Task: estimate the r²SCAN result for ZrIr2Si (space group Pnma).
Answer: total magnetic moment 0.00 μB/formula unit

Task: estimate the HSEsol result for CuSbS2 (space group Pnma).
Answer: total magnetic moment 0.00 μB/formula unit